DFT results

Q: What does DFT (r2SCAN) give for monoclinic Lu2Mo4O15 (P21/c, no. 14)?
A: The energy above hull is 0.0 meV/atom, the cohesive energy is 6.10 eV/atom and the density is 5.00 g/cm³.